1. B₂MgRh₂ in I4/mmm: DFT-r2SCAN E above hull 1 meV atom⁻¹, cohesive energy per atom 5.49 eV per atom, DOS at E_F 0.13 per eV per atom, bare electronic specific heat coefficient γ 1.55 mJ/(mol K²), D_calc 7.21 g cm⁻³
2. AgCu₆In in P6̄m2: DFT-r2SCAN E above hull 59 meV atom⁻¹, cohesive energy per atom 3.54 eV per atom, DOS at E_F 0.23 per eV per atom, bare electronic specific heat coefficient γ 4.24 mJ/(mol K²), D_calc 9.37 g cm⁻³
3. Sc3RhIn3Sn2 in P-62m: DFT-r2SCAN E above hull 30 meV atom⁻¹, cohesive energy per atom 4.07 eV per atom, DOS at E_F 0.33 per eV per atom, bare electronic specific heat coefficient γ 7.11 mJ/(mol K²), D_calc 6.90 g cm⁻³, DFT+SOC formation energy -0.604 eV per atom
4. AlMgSi in P4/nmm: DFT-r2SCAN E above hull 104 meV atom⁻¹, cohesive energy per atom 3.32 eV per atom, DOS at E_F 0.35 per eV per atom, bare electronic specific heat coefficient γ 2.46 mJ/(mol K²), D_calc 2.46 g cm⁻³
5. Al₄Ga₂Zn in P2₁/m: DFT-r2SCAN E above hull 116 meV atom⁻¹, cohesive energy per atom 2.96 eV per atom, DOS at E_F 0.37 per eV per atom, bare electronic specific heat coefficient γ 6.02 mJ/(mol K²), D_calc 4.42 g cm⁻³
6. Nb₅Ru in P4/mmm: DFT-r2SCAN E above hull 23 meV atom⁻¹, cohesive energy per atom 6.56 eV per atom, DOS at E_F 0.75 per eV per atom, bare electronic specific heat coefficient γ 10.62 mJ/(mol K²), D_calc 9.10 g cm⁻³
7. Ba₁₀CuO₂₀Ru₄ in I4/m: DFT-r2SCAN E above hull 3 meV atom⁻¹, cohesive energy per atom 5.32 eV per atom, DOS at E_F 0.18 per eV per atom, bare electronic specific heat coefficient γ 14.3 mJ/(mol K²), D_calc 6.61 g cm⁻³
8. TiNi6Pd in P4/mmm: DFT-r2SCAN E above hull 100 meV atom⁻¹, cohesive energy per atom 4.75 eV per atom, DOS at E_F 1.08 per eV per atom, bare electronic specific heat coefficient γ 20.40 mJ/(mol K²), D_calc 9.09 g cm⁻³
9. CaNSnSr in Cmcm: DFT-r2SCAN E above hull 38 meV atom⁻¹, cohesive energy per atom 3.80 eV per atom, DOS at E_F 0.15 per eV per atom, bare electronic specific heat coefficient γ 1.44 mJ/(mol K²), D_calc 4.54 g cm⁻³, DFT+SOC formation energy -0.817 eV per atom
10. CaMgPd₂ in P4/mmm: DFT-r2SCAN E above hull 65 meV atom⁻¹, cohesive energy per atom 3.63 eV per atom, DOS at E_F 0.30 per eV per atom, bare electronic specific heat coefficient γ 2.80 mJ/(mol K²), D_calc 6.23 g cm⁻³
11. Ge₂LuNi₂ in I4/mmm: DFT-r2SCAN E above hull 0.0 meV atom⁻¹, cohesive energy per atom 4.93 eV per atom, DOS at E_F 0.59 per eV per atom, bare electronic specific heat coefficient γ 6.95 mJ/(mol K²), D_calc 9.43 g cm⁻³
12. Ag₃InSr₃ in C2/m: DFT-r2SCAN E above hull 37 meV atom⁻¹, cohesive energy per atom 2.67 eV per atom, DOS at E_F 0.60 per eV per atom, bare electronic specific heat coefficient γ 9.94 mJ/(mol K²), D_calc 5.49 g cm⁻³
13. N₂YZr in P4/mmm: DFT-r2SCAN E above hull 59 meV atom⁻¹, cohesive energy per atom 6.76 eV per atom, DOS at E_F 0.21 per eV per atom, bare electronic specific heat coefficient γ 2.04 mJ/(mol K²), D_calc 6.55 g cm⁻³
14. Ga₂MnZr₈ in Immm: DFT-r2SCAN E above hull 143 meV atom⁻¹, cohesive energy per atom 5.12 eV per atom, DOS at E_F 0.69 per eV per atom, bare electronic specific heat coefficient γ 18.0 mJ/(mol K²), D_calc 6.82 g cm⁻³
15. F₈HgK₃Li₂ in P3̄m1: DFT-r2SCAN E above hull 88 meV atom⁻¹, cohesive energy per atom 3.43 eV per atom, DOS at E_F 0.59 per eV per atom, bare electronic specific heat coefficient γ 19.5 mJ/(mol K²), D_calc 3.64 g cm⁻³, DFT+SOC formation energy -2.490 eV per atom
16. CaK₄O₈Pu₃ in R3̄m: r2SCAN+U E above hull 1 meV atom⁻¹, DOS at E_F 0.26 per eV per atom, bare electronic specific heat coefficient γ 9.9 mJ/(mol K²), D_calc 6.48 g cm⁻³, Fermi-level DOS including spin-orbit effects 0.36 per eV per atom
17. IrLa₂Pd in P2₁/m: DFT-r2SCAN E above hull 0.0 meV atom⁻¹, cohesive energy per atom 5.62 eV per atom, DOS at E_F 0.54 per eV per atom, bare electronic specific heat coefficient γ 5.12 mJ/(mol K²), D_calc 9.67 g cm⁻³, DFT+SOC formation energy -0.831 eV per atom
18. B₂CoCr₂ in Immm: DFT-r2SCAN E above hull 71 meV atom⁻¹, cohesive energy per atom 5.08 eV per atom, DOS at E_F 0.83 per eV per atom, bare electronic specific heat coefficient γ 9.85 mJ/(mol K²), D_calc 6.96 g cm⁻³
19. Ba₅In₄Mg in P4/mmm: DFT-r2SCAN E above hull 71 meV atom⁻¹, cohesive energy per atom 2.58 eV per atom, DOS at E_F 0.76 per eV per atom, bare electronic specific heat coefficient γ 17.8 mJ/(mol K²), D_calc 4.93 g cm⁻³
20. InPd₁₅Sn₄ in P4/mmm: DFT-r2SCAN E above hull 8 meV atom⁻¹, cohesive energy per atom 4.34 eV per atom, DOS at E_F 0.46 per eV per atom, bare electronic specific heat coefficient γ 21.8 mJ/(mol K²), D_calc 11.33 g cm⁻³, DFT+SOC formation energy -0.489 eV per atom
21. O₇RuSr₃Ti in I4mm: DFT-r2SCAN E above hull 6 meV atom⁻¹, cohesive energy per atom 5.83 eV per atom, DOS at E_F 0.11 per eV per atom, bare electronic specific heat coefficient γ 3.1 mJ/(mol K²), D_calc 5.58 g cm⁻³
22. Mg₂Ni₂Sc₃ in Cmmm: DFT-r2SCAN E above hull 44 meV atom⁻¹, cohesive energy per atom 3.79 eV per atom, DOS at E_F 0.62 per eV per atom, bare electronic specific heat coefficient γ 10.15 mJ/(mol K²), D_calc 3.67 g cm⁻³
23. BaIrSr₆ in C2/c: DFT-r2SCAN E above hull 11 meV atom⁻¹, cohesive energy per atom 2.62 eV per atom, DOS at E_F 0.69 per eV per atom, bare electronic specific heat coefficient γ 13.04 mJ/(mol K²), D_calc 3.45 g cm⁻³, DFT+SOC formation energy -0.115 eV per atom
24. Br₃Ir₂La₆Ru in C2/m: r2SCAN+rVV10 E above hull 0.0 meV atom⁻¹, cohesive energy per atom 5.57 eV per atom, DOS at E_F 0.38 per eV per atom, bare electronic specific heat coefficient γ 10.7 mJ/(mol K²), D_calc 7.40 g cm⁻³, DFT+SOC formation energy -1.244 eV per atom
25. Ti6InSb in Amm2: DFT-r2SCAN E above hull 4 meV atom⁻¹, cohesive energy per atom 4.45 eV per atom, DOS at E_F 0.59 per eV per atom, bare electronic specific heat coefficient γ 11.04 mJ/(mol K²), D_calc 6.05 g cm⁻³, DFT+SOC formation energy -0.317 eV per atom
26. BaIn₃Mg in I4mm: DFT-r2SCAN E above hull 45 meV atom⁻¹, cohesive energy per atom 2.64 eV per atom, DOS at E_F 0.38 per eV per atom, bare electronic specific heat coefficient γ 4.45 mJ/(mol K²), D_calc 5.66 g cm⁻³
27. AlPd₈ in I4/mmm: DFT-r2SCAN E above hull 7 meV atom⁻¹, cohesive energy per atom 4.35 eV per atom, DOS at E_F 1.16 per eV per atom, bare electronic specific heat coefficient γ 24.66 mJ/(mol K²), D_calc 11.02 g cm⁻³
28. GaGeMg₄Pt₂ in P6̄m2: DFT-r2SCAN E above hull 0.0 meV atom⁻¹, cohesive energy per atom 3.79 eV per atom, DOS at E_F 0.15 per eV per atom, bare electronic specific heat coefficient γ 2.80 mJ/(mol K²), D_calc 7.41 g cm⁻³, DFT+SOC formation energy -0.665 eV per atom
29. CHfSSc in P3̄m1: DFT-r2SCAN E above hull 82 meV atom⁻¹, cohesive energy per atom 6.76 eV per atom, DOS at E_F 0.22 per eV per atom, bare electronic specific heat coefficient γ 2.08 mJ/(mol K²), D_calc 7.35 g cm⁻³, DFT+SOC formation energy -1.521 eV per atom
30. AlFeGaNi in Pmmm: DFT-r2SCAN E above hull 61 meV atom⁻¹, cohesive energy per atom 4.28 eV per atom, DOS at E_F 0.31 per eV per atom, bare electronic specific heat coefficient γ 2.96 mJ/(mol K²), D_calc 7.27 g cm⁻³
31. Cu₅Y₄Zn₃ in Pm: DFT-r2SCAN E above hull 4 meV atom⁻¹, cohesive energy per atom 3.68 eV per atom, DOS at E_F 0.64 per eV per atom, bare electronic specific heat coefficient γ 18.0 mJ/(mol K²), D_calc 6.58 g cm⁻³
32. AuPd₆Rh in P4/mmm: DFT-r2SCAN E above hull 29 meV atom⁻¹, cohesive energy per atom 4.18 eV per atom, DOS at E_F 1.04 per eV per atom, bare electronic specific heat coefficient γ 19.60 mJ/(mol K²), D_calc 12.83 g cm⁻³, DFT+SOC formation energy -0.002 eV per atom